r2SCAN+U gives Mn₃Si₃O₁₀ (C2/c) a volume of the unit cell of 752.6 Å³ and a number of atoms in the cell of 64. r²SCAN predicts that TlPdF₃ (Pm3̄m) has a unit-cell volume of 81.50 Å³ and a number of atoms in the cell of 5. TM gives CuPt₂Zn (I4̄m2) a cell volume (8 atoms) of 110.4 Å³. r²SCAN gives Ca₃Zn₃Al₁₀Te₂₀ (P1) a cell volume V of 1135 Å³, a number of formula units Z of 1 and a volume per atom of 31.54 Å³. r²SCAN predicts that MoOs₃ (Pmm2) has a volume of the unit cell of 57.48 Å³ and a number of atoms in the cell of 4. PBE0 gives Cu₂ZnSnSe₄ (I4̄2m) a unit cell volume (16 atoms) of 374.1 Å³. PET-OMAD-S (machine-learned potential) predicts that CsRbGeCl3Br (Amm2) has a volume of the conventional unit cell of 918.3 Å³ and a number of atoms in the cell of 28. MACE-MPA-0 (machine-learned potential) gives Ba₅Sb₂OSe (P4/mmm) a unit cell volume (Z = 1) of 342.5 Å³ and a volume per atom of 38.05 Å³.